{"compound": "Cu2HfSe3", "space_group": "C2/m", "system": "Se vacancy, site 4i at 0.42 0 0.65", "method": "r2SCAN with HSE06 band edges", "zero phonon line (hole capture at charge +1) [eV]": 0.95, "relaxation energy (hole capture at charge +1) [eV]": 0.40, "mean phonon energy (hole capture at charge +1) [meV]": 15, "lower bound on the Huang Rhys factor (hole capture at charge +1)": 26.0, "classical barrier to nonradiative capture (hole capture at charge +1) [eV]": 0.20, "emission peak if radiative (hole capture at charge +1) [eV]": 0.56}
{"compound": "BaSi4O9", "space_group": "P321", "system": "K on Ba's site", "method": "r2SCAN with HSE06 band edges", "remark": "further charges may be stable", "zero phonon line (electron capture at charge 0) [eV]": 5.02, "relaxation energy (electron capture at charge 0) [eV]": 1.58, "mean phonon energy (electron capture at charge 0) [meV]": 82, "lower bound on the Huang Rhys factor (electron capture at charge 0)": 19.3, "classical barrier to nonradiative capture (electron capture at charge 0) [eV]": 1.88, "emission peak if radiative (electron capture at charge 0) [eV]": 3.44}
{"compound": "monoclinic CsSmC₂O₆", "space_group": "C2/c, no. 15", "system": "Mg-on-Sm substitution", "method": "r2SCAN with HSE06 band edges", "remark": "further charges may be stable", "zero phonon line (electron capture at charge 0) [eV]": 4.06, "relaxation energy (electron capture at charge 0) [eV]": 1.31, "mean phonon energy (electron capture at charge 0) [meV]": 89, "classical barrier to nonradiative capture (electron capture at charge 0) [eV]": 1.43, "emission peak if radiative (electron capture at charge 0) [eV]": 2.75, "emission width at 300 K (electron capture at charge 0) [eV]": 0.83}
{"compound": "wurtzite aluminum nitride", "system": "Zn-on-Al substitution", "method": "r2SCAN with HSE06 band edges", "remark": "further charges may be stable", "zero phonon line (electron capture at charge 0) [eV]": 4.30, "relaxation energy (electron capture at charge 0) [eV]": 0.53, "mean phonon energy (electron capture at charge 0) [meV]": 79, "lower bound on the Huang Rhys factor (electron capture at charge 0)": 6.7, "classical barrier to nonradiative capture (electron capture at charge 0) [eV]": 6.72, "emission peak if radiative (electron capture at charge 0) [eV]": 3.77}